Calculations on NiCaSrBa2 (space group #123) with r²SCAN yield an electric field gradient (EFG) Vzz at calcium nuclei of -3.37 ×10²¹ V/m², a Ca-site field-gradient asymmetry parameter of 0.00, a Ca quadrupolar coupling magnitude of 3.32 MHz and a highest nuclear quadrupole resonance frequency of calcium of 0.712 MHz.